Computed values

## L12 Pd3Cu
DFT-r2SCAN results
cell volume: 56.48 Å³
number of atoms in the cell: 4
volume per atom: 14.12 Å³

## PdAl3Bi3 [I4mm, tetragonal]
DFT-HSE06 results
volume of the unit cell: 314.3 Å³
number of formula units Z: 2

## cubic GaSb
DFT-r2SCAN results
cell volume: 230.7 Å³
number of formula units Z: 4

## Rb2TaBr6 [Fm-3m, cubic]
DFT-r2SCAN results
cell volume: 1193 Å³
number of atoms in the cell: 36

## Ca2Ir2AsP [P21, monoclinic]
DFT-r2SCAN results
cell volume V: 248.0 Å³
number of atoms in the cell: 12

## SrPbTi2O6 [P4/mmm, tetragonal]
SevenNet-l3i5 (machine-learned potential) results
cell volume V: 123.8 Å³
number of atoms in the cell: 10

## Ir2PdSi2 [P4/mbm]
DFT (LDA) results
unit cell volume: 134.5 Å³
number of atoms in the cell: 10

## Cu3Cd2Al [P4132, cubic]
DFT-r2SCAN results
unit cell volume (Z = 4): 355.9 Å³
volume per atom: 14.83 Å³